{"formula": "In2YCa", "sg": "No. 225", "xc": "DFT-r2SCAN", "mean Bader basin volume (Ca) [Å³]": 14.8, "mean Bader basin volume (Y) [Å³]": 19.3, "mean Bader basin volume (In) [Å³]": 37.5}
{"formula": "InSbCl6", "sg": "P3", "xc": "r2SCAN+rVV10", "mean Bader basin volume (In) [Å³]": 13.5, "mean Bader basin volume (Sb) [Å³]": 18.6, "mean Bader basin volume (Cl) [Å³]": 31.6}